At the PBE0-1/3 level, CdZnSn2As4 (No. 82) (at 6 GPa) shows a calculated minimum direct band gap of 2.034 eV.

According to DFT (r2SCAN), Sr2NiPt3Sb4 (No. 115) has a bare Drude plasma energy of 3.97 eV, a minimum unscreened plasma energy over polarizations of 2.88 eV, a first (lowest) plasmon energy of 13.96 eV, a negative of the ratio of the real to the imaginary part of the permittivity at 633 nm of 0.28, a solar-weighted absorptance of an optically thick sample of 43 % and a daylight transmittance of a 10 nm film of 41 %.